Crystal & Space group & Theory & Result \\
\hline
Mg9Ag11In4 & Cmmm & r2SCAN & E$_{hull}$ 37 meV per atom; cohesive energy 2.50 eV/atom; electronic density of states at the Fermi level N(E$_{F}$) 0.24 per eV per atom; unrenormalised electronic heat capacity coefficient 13.7 mJ/(mol K²); density 6.77 g/cm³ \\
InIrRuSc & Pmmm & r2SCAN & E$_{hull}$ 77 meV per atom; cohesive energy 5.53 eV/atom; electronic density of states at the Fermi level N(E$_{F}$) 0.43 per eV per atom; unrenormalised electronic heat capacity coefficient 4.08 mJ/(mol K²); density 11.46 g/cm³; ΔH$_{f}$ (incl. SOC) -0.554 eV/atom \\